monoclinic K2Co2O3F2 (Cm) by PBE+U → cell volume V (36 atoms) 622.4 Å³
NS2 (Im-3) by r2SCAN+D3(BJ) → cell volume V 738.6 Å³, number of atoms in the cell 36, volume per atom 20.52 Å³
cubic InBi (Fm-3m) by HSE06 hybrid DFT → cell volume V 243.7 Å³, number of atoms in the cell 8
cubic Laves phase LuCo2 by r2SCAN meta-GGA → cell volume V (24 atoms) 351.1 Å³
orthorhombic YSF (Pnma) by PET-OMat-S+D3(BJ) (machine-learned potential) → cell volume V 227.2 Å³, number of atoms in the cell 12, volume per atom 18.93 Å³
tetragonal Ag2CdSiS4 (I-42m) by optPBE-vdW → cell volume V 369.2 Å³, number of atoms in the cell 16
orthorhombic YMn2B6 (Immm) by r2SCAN meta-GGA → cell volume V (18 atoms) 164.2 Å³
zinc blende HgTe by r2SCAN+rVV10 → cell volume V (8 atoms) 277.8 Å³, volume per atom 34.73 Å³
rosiaite-type CaSb2O6 by r2SCAN meta-GGA → cell volume V 120.4 Å³, number of atoms in the cell 9
orthorhombic Ga2SnGeS6 (Fdd2) by r2SCANh → cell volume V (160 atoms) 3894 Å³
cubic Ba2LaSbO6 (Fm-3m) by r2SCAN meta-GGA → cell volume V 651.2 Å³, number of formula units Z 4
monoclinic Na2ZnGeO4 (Pc) by r2SCAN+rVV10 → cell volume V (Z = 2) 209.0 Å³
trigonal Cd2Be2SeTe3 (P3m1) by DFT (PBEsol) → cell volume V (8 atoms) 210.8 Å³
chalcanthite (CuSO4·5H2O) by r2SCAN+U+rVV10 → cell volume V (42 atoms) 346.9 Å³, volume per atom 8.260 Å³
Ti2FeIr2PdZn2 (P-4m2) by MACE-MPA-0 (machine-learned potential) (remark: doubtful: it relaxed to a cell whose proportions differ from the given one's by over 8%) → cell volume V 113.0 Å³, number of atoms in the cell 8
GeSb2Te4 (I-4m2) by rev-vdW-DF2 → cell volume V 461.5 Å³, number of formula units Z 2